compound & symmetry & functional & result \\
\hline
LaPd₃Au₉ & C2/m & r2SCAN & color coordinate L* 79; redness (a*) -1; CIELAB yellow-blue coordinate b* 4; CIELAB chroma C* 4 \\
In3AlP2Sb2 & P-4m2 & HSE06 & calculated lowest direct bandgap 0.815 eV \\